Calculated properties

Formula & Space group & Method & Result \\
\hline
orthorhombic TiSTe & I2₁2₁2₁, No. 24 & r2SCANh & cell volume (12 atoms) 378.4 Å³; volume per atom 31.53 Å³ \\
Ba6Pt2Cu & C2/m & r2SCAN+rVV10 & cell volume 808.0 Å³; number of formula units Z 2; volume per atom 44.89 Å³ \\
monoclinic Sr₂SnF₈ & C2/m, No. 12 & revTPSS & cell volume 354.0 Å³; number of atoms in the cell 22 \\
monoclinic Rb₂Cu₃HgF₁₂ & C2/m, No. 12 & r2SCAN & cell volume 533.5 Å³; number of formula units Z 2 \\